Experimental results

VN (NaCl type, Fm-3m, Z = 4) was studied experimentally, and its unit cell volume equals 69.99 Å³.